- pyrite-type ZnS$_2$: rev-vdW-DF2 cell volume 211.3 Å³, number of atoms in the cell 12